Computed values

formula & symmetry & system & method & surface ionization potential (IP) [eV] \\
\hline
cubic GeTe & Fm-3m & (111) surface, ending in half a plane of Ge over Te, from the bulk band edges & r²SCAN+rVV10 & 4.4 \\